Simulation summary

| formula | space group | functional | volume per atom [Å^3/atom] |
|---|---|---|---|
| Bi<sub>4</sub>In<sub>2</sub>Pd<sub>3</sub> | P4/mmm | r²SCAN | 24.0 |